Formula & Space group & Functional & Remark & Excess enthalpy over a mechanical mixture of Cmcm MgGeO$_{3}$ and Cmcm MgSnO$_{3}$ [meV/atom] \\
\hline
SnMg$_{2}$GeO$_{6}$ & C2/m, No. 12 & SevenNet-0 (machine-learned potential) & doubtful: the cell and its end members may not have kept one structure & 6.516 \\